Calculated properties

Formula	Space group	Method	Result
PtCo4Ni	P3m1	LDA	unit-cell volume 66.75 Å³; number of atoms in the cell 6; volume per atom 11.13 Å³
InNi$_2$Sn	#123	GGA-PBEsol	unit cell volume (4 atoms) 60.58 Å³; volume per atom 15.15 Å³
V3B7	C2/m	r²SCAN	cell volume (40 atoms) 319.6 Å³; volume per atom 7.990 Å³
LiMnO$_4$V	#7	r2SCAN+U	unit-cell volume 192.6 Å³; number of formula units Z 2; volume per atom 13.76 Å³
marcasite FeS$_2$	-	r²SCAN	unit cell volume 80.86 Å³; number of atoms in the cell 6
AgGaSe$_2$	#115	r2SCAN+rVV10	unit-cell volume (Z = 1) 97.72 Å³
1T-Se$_2$Sn	-	PBE+D3(BJ)	volume of the conventional unit cell (3 atoms) 76.80 Å³
KNaTe	#216	PET-MAD-S 1.6+D3(BJ) (machine-learned potential)	volume of the conventional unit cell (12 atoms) 454.2 Å³
HHgSbSi	#156	rev-vdW-DF2	conventional cell volume (4 atoms) 109.1 Å³
AuCaSb	#186	GGA-PBEsol	cell volume V (Z = 2) 142.1 Å³
MgIn6Ga8	R-3	r²SCAN	unit-cell volume (hexagonal axes, Z = 3) 978.3 Å³; volume per atom 21.74 Å³
Na3NbO4	I-43m	r²SCAN	unit cell volume (Z = 2) 211.5 Å³
C$_2$GaV$_5$	#71	r²SCAN	volume of the unit cell 181.0 Å³; number of atoms in the cell 16
BiCa$_2$Cl	#166	PET-MAD-S 1.6 (machine-learned potential)	volume of the conventional unit cell (hexagonal axes, Z = 3) 371.7 Å³; volume per atom 30.98 Å³
CdGa2SnP4	I-42m	HSEsol	unit cell volume (16 atoms) 355.2 Å³
ordered Cd$_{0.8}$Zn$_{0.2}$Te	#44	PET-MAD-S 1.6 (machine-learned potential)	cell volume 675.1 Å³; number of atoms in the cell 20